Calculations on SnSi3 in Pmn21 with DFT (PBEsol) yield a unit-cell volume of 185.6 Å³ and a number of formula units Z of 2. Calculations on CdCl2 in R-3m with PET-OMat-S+D3(BJ) (machine-learned potential) yield a unit-cell volume (hexagonal axes) of 226.7 Å³ and a number of atoms in the cell of 9. Calculations on Ni2Zn14Si17P31 in P2 with r²SCANh yield a unit-cell volume (Z = 1) of 1199 Å³. With DFT (r2SCAN), we obtain for CuPbSb in P213 a unit-cell volume (12 atoms) of 286.9 Å³.